First-principles data

CaNiIr2Ga4 (space group R-3m, rhombohedral) / r2SCAN meta-GGA / DOS at the Fermi level (SOC included) 0.54 per eV per atom
ScTiAu4Al2 (space group P4/mmm, tetragonal) / r2SCAN meta-GGA / DOS at the Fermi level (SOC included) 0.31 per eV per atom
Ca2AgAu6 (space group P-3m1, trigonal) / r2SCAN meta-GGA / DOS at the Fermi level (SOC included) 0.48 per eV per atom
BaAg2Au3 (space group Cmcm, orthorhombic) / r2SCAN meta-GGA / DOS at the Fermi level (SOC included) 0.35 per eV per atom
HfZr2Sn (space group P4/mmm) / r2SCAN meta-GGA / DOS at the Fermi level (SOC included) 0.88 per eV per atom
Co4Ir5 (space group Immm, orthorhombic) / r2SCAN meta-GGA / DOS at the Fermi level (SOC included) 1.07 per eV per atom / cohesive energy including spin-orbit coupling 5.55 eV/atom
Tm2YbS4 (space group Pnma, orthorhombic) / r2SCAN meta-GGA (remark: 4f levels left out) / DOS at the Fermi level (SOC included) 0.65 per eV per atom
ordered MgHf0.5Zr0.5 (space group P21/m, monoclinic) / r2SCAN meta-GGA / DOS at the Fermi level (SOC included) 0.71 per eV per atom / cohesive energy including spin-orbit coupling 3.72 eV/atom